First-principles data

[SevenNet-0 (machine-learned potential)] IrCo7 [R-3m] (remark: without LO-TO splitting): highest phonon wavenumber at q = 0 (without LO–TO splitting) = 294 cm⁻¹
[HSE06] RuIn3 [No. 136]: volume per atom = 22.3 A^3/atom
[r2SCAN] TcO2F [No. 74]: position of the reflectivity dip = 430 nm, minimum reflectance of the dip = 11 %
[r2SCAN] Mg3Sb [No. 221]: imaginary part of the dielectric constant due to interband transitions at 3 eV = 18, imaginary part of the dielectric constant due to interband transitions at 5 eV = 3.4